When CdZn₃Se₄ (P4̄m2) is calculated with r2SCAN+rVV10, the isochoric heat capacity (50 K) is 71.2 J/(mol K), the isochoric heat capacity (100 K) is 136.0 J/(mol K), the isochoric heat capacity (200 K) is 179.2 J/(mol K), the isochoric heat capacity (298 K) is 189.6 J/(mol K), the isochoric heat capacity (600 K) is 196.8 J/(mol K) and the isochoric heat capacity (1000 K) is 198.4 J/(mol K).
When Sm2Ta2O7Cl2 (C2/m) is calculated with r²SCAN, the isochoric heat capacity (50 K) is 46 J/(mol K), the isochoric heat capacity (100 K) is 125 J/(mol K), the isochoric heat capacity (200 K) is 218 J/(mol K), the isochoric heat capacity (298 K) is 261 J/(mol K), the isochoric heat capacity (600 K) is 304 J/(mol K) and the isochoric heat capacity (1000 K) is 317 J/(mol K).
We ran r2SCAN+rVV10 on CrSb₂S₆ (C2/m) and found that its isochoric heat capacity (50 K) is 45.0 J/(mol K), its isochoric heat capacity (100 K) is 115.2 J/(mol K), its isochoric heat capacity (200 K) is 182.7 J/(mol K), its isochoric heat capacity (298 K) is 204.3 J/(mol K), its isochoric heat capacity (600 K) is 218.7 J/(mol K) and its isochoric heat capacity (1000 K) is 222.3 J/(mol K).
When Rb2C2O4 (Pbam) is calculated with r²SCAN, the isochoric heat capacity (50 K) is 55.2 J/(mol K), the isochoric heat capacity (100 K) is 91.2 J/(mol K), the isochoric heat capacity (200 K) is 120.0 J/(mol K), the isochoric heat capacity (298 K) is 136.8 J/(mol K), the isochoric heat capacity (600 K) is 168.0 J/(mol K) and the isochoric heat capacity (1000 K) is 184.8 J/(mol K).
When CsSbS₂ (P2₁/c) is calculated with r2SCAN+rVV10, the isochoric heat capacity (50 K) is 48.4 J/(mol K), the isochoric heat capacity (100 K) is 71.6 J/(mol K), the isochoric heat capacity (200 K) is 89.2 J/(mol K), the isochoric heat capacity (298 K) is 94.4 J/(mol K), the isochoric heat capacity (600 K) is 98.4 J/(mol K) and the isochoric heat capacity (1000 K) is 99.2 J/(mol K).
When La6TaO12 (R-3) is calculated with r²SCAN, the isochoric heat capacity (50 K) is 89 J/(mol K), the isochoric heat capacity (100 K) is 209 J/(mol K), the isochoric heat capacity (200 K) is 350 J/(mol K), the isochoric heat capacity (298 K) is 407 J/(mol K), the isochoric heat capacity (600 K) is 454 J/(mol K) and the isochoric heat capacity (1000 K) is 467 J/(mol K).
We ran r²SCAN on BaCu₂SiSeS₃ (P1) and found that its isochoric heat capacity (50 K) is 68.0 J/(mol K), its isochoric heat capacity (100 K) is 117.6 J/(mol K), its isochoric heat capacity (200 K) is 163.2 J/(mol K), its isochoric heat capacity (298 K) is 180.0 J/(mol K), its isochoric heat capacity (600 K) is 194.4 J/(mol K) and its isochoric heat capacity (1000 K) is 197.6 J/(mol K).
When LaMgB₃O₇ (Cmme) is calculated with r²SCAN, the isochoric heat capacity (50 K) is 14 J/(mol K), the isochoric heat capacity (100 K) is 47 J/(mol K), the isochoric heat capacity (200 K) is 116 J/(mol K), the isochoric heat capacity (298 K) is 170 J/(mol K), the isochoric heat capacity (600 K) is 250 J/(mol K) and the isochoric heat capacity (1000 K) is 280 J/(mol K).